We ran r²SCAN on Chevrel-phase lead molybdenum sulfide (remark: the magnetic order is undecided) and found that its max. atomic moment is 0.12 μB, its magnetization is 0.06 T, its modulus of the electron spin polarization P(E_F) is 11 % and its energy gain of the FM state over the most stable alternative spin configuration is 1 meV per magnetic atom.

When orthorhombic chromium molybdate (Pbcn, No. 60) is calculated with r²SCAN, the max. atomic moment is 2.30 μB, the magnetization is 0.00 T and the energy gain of the FM state over the most stable alternative spin configuration is -17 meV per magnetic atom.

When IrBa3O5 (P4bm, No. 100) is calculated with r²SCAN (remark: the magnetic order is undecided), the max. atomic moment is 1.14 μB, the magnetization is 0.00 T and the energy gain of the FM state over the most stable alternative spin configuration is 0.0 meV per magnetic atom.

When NiTiP2O8 (C2/m, No. 12) is calculated with r²SCAN, the max. atomic moment is 1.67 μB, the magnetization is 0.00 T and the energy gain of the FM state over the most stable alternative spin configuration is -2 meV per magnetic atom.